With r²SCAN+rVV10 with HSE06 band edges, we obtain for Co on Mo's site in 2H-MoTe2 [P63/mmc] a transition level above valence band (+1/0) of 0.35 eV, a transition level below conduction band (+1/0) of 0.83 eV, a transition level above valence band (0/-1) of 0.76 eV, a transition level below conduction band (0/-1) of 0.42 eV, a transition level above valence band (-1/-2) of 1.14 eV and a transition level below conduction band (-1/-2) of 0.04 eV.
Calculations on BaAl2GeS6 [P1] (at 600 K) with r2SCAN yield a cubic forces at classical thermal displacements percent of harmonic of 23, a four phonon percent of heat carrying phonons scattering of 25 and a tunnelling percent of conductivity of 36.
With SevenNet-l3i5 (machine-learned potential), we obtain for tetragonal Y3Mg2Al [P4/mmm] a lowest optical phonon at the zone centre (negative if imaginary) of 71.69 cm⁻¹.
Calculations on monoclinic ZnB2S4O16 [P21/c] with r2SCAN yield an electron density of states mass of 0.75 m_e, an effective density of conduction states at 300 K of 1.6e+19 per cm³, a distance to the next conduction band of 0.92 eV, a hole mass of 11 m_e, a hole density of states mass of 10 m_e and an effective density of valence states at 300 K of 8.3e+20 per cm³.
Calculations on orthorhombic ordered TiSi0.5Ge0.5 [Cmmm] with PBEsol yield a volume of 14.8 Å³/atom.
With r2SCAN, we obtain for calcium oxide (on the r2SCAN+D4 structure) an electronic permittivity of 3.52. In the lab, CaO (Fm-3m) shows an electronic permittivity of 3.33 (rocksalt).
Calculations on triclinic C9H6S2 [P-1] with r²SCAN+rVV10 yield a mean Bader charge (C) of -0.09 e, a mean Bader charge (H) of 0.08 e and a mean Bader charge (S) of 0.18 e.
With r2SCAN, we obtain for orthorhombic CaRhZn [Imma] an elastic constant (C44) of 40.7 GPa, an elastic constant (C55) of 50.0 GPa and an elastic constant (C66) of 27.8 GPa.
With r²SCAN+rVV10 shifted to the HSE06 gap, we obtain for monoclinic C10H7FN2O2 [P21] a refractive index at 589 nm (at 25° from a) of 1.57, a refractive index at 589 nm (along b) of 1.97 and a refractive index at 589 nm (at 28° from c) of 2.48.
With r²SCAN+rVV10, we obtain for monoclinic Ag2ZrI8 [C2/m] a mean Bader basin volume (Ag) of 21.8 Å³, a mean Bader basin volume (Zr) of 14.4 Å³ and a mean Bader basin volume (I) of 45.9 Å³.
With LDA, we obtain for wurtz-stannite MgCu2SiSe4 (+2.4% uniaxial strain along [010], other dimensions held) an energy relative to the unstrained cell of 3.823 meV/atom and a uniaxial stress, positive in tension of 2.409 GPa.
Calculations on monoclinic Cu2Mn2O7 [C2/c] with r²SCAN+U yield a largest spin moment within a sphere of 1.43 μB and a best other order less best altermagnet of -25 meV per magnetic atom.
Calculations on trigonal NiPt7Cu4 [P-3m1] with r2SCAN yield a resistivity times mean free path along worst axis of 22.3 ×10⁻¹⁶ Ω m² and a spin polarisation of current of 4 %.
With HSE06, we obtain for rhombohedral BaSrLa2N2O2 [R3m] (1 + 1 superlattice) a density of 6.192 g/cm³, a mean distance to the nearest neighbour of 2.572 Å, a lattice constant a of 3.749 Å, a lattice constant c of 37.19 Å, a mean distance from Ba to its 6 nearest neighbours of 2.817 Å and a mean distance from Sr to its 6 nearest neighbours of 2.700 Å.
Calculations on rhombohedral RbIrCl6 [R-3m] with r²SCAN+rVV10 yield an electrons per atom (filled shells, Rb 4p) of 6.0, a band centre from the valence band top (filled shells, Rb 4p) of -9.02 eV, an electrons per atom (filled shells, Ir 5d) of 6.9, a band centre from the valence band top (filled shells, Ir 5d) of -3.76 eV, an electrons per atom (filled shells, Cl 3p) of 5.3 and a band centre from the valence band top (filled shells, Cl 3p) of -2.15 eV.
With r2SCAN, we obtain for Ti5RhPt2 [P-4m2] a states at the Fermi level of 0.67 per eV per atom.
Calculations on orthorhombic ordered Ba0.5Sr0.5O2 [Cmmm] (+1% biaxial strain in the (100) plane) with BEEF-vdW yield an energy relative to the unstrained cell of 0.905 meV/atom and a mean in-plane stress, positive in tension of 1.149 GPa.
Calculations on PbAt4O12 [P-1] with r2SCAN yield a volume of 15.9 Å³/atom.
Calculations on the neutral Cd vacancy in tetragonal ordered Cd0.5Zn0.5S [P-4m2] (32-atom cell) with r2SCAN yield a mean outward shift of the defect site's first shell of neighbours of -0.111 Å and a largest shift of a host atom of 0.131 Å.
Calculations on orthorhombic Y6MgNi2 [Immm] with phonons alone in r²SCAN, at 300 K yield a mean free path of electrons at 300 K in r2SCAN of 1.2 nm.
Calculations on triclinic Nd(NO3)3·6H2O [P-1] with r²SCAN+rVV10 yield an electron mass (at 8° from a) of 13 m_e, an electron mass (at 11° from the normal to the ac plane) of 34 m_e and an electron mass (at 8° from c) of 41 m_e.
Calculations on trigonal CaMg2BiAs [P3m1] with r²SCAN+rVV10 yield a nearest neighbours (Mg–As) of 2.69 Å, a nearest neighbours (Mg–Bi) of 2.83 Å and a nearest neighbours (Ca–As) of 3.14 Å.
Calculations on substitutional Li on the Zn site in monoclinic CdZn2S3 [Cc] (site 4a at 0.0 0.25 0.5, in the growth that favours it most) with r²SCAN with HSE06 band edges (remark: further charges may be stable) yield a formation energy with Fermi level in mid gap of 0.09 eV.
Calculations on a (001) slab of tetragonal rubidium tetrachlorochromate(II) [I4/mmm] (7.9 Å film) with r2SCAN yield a work function of 2.65 eV.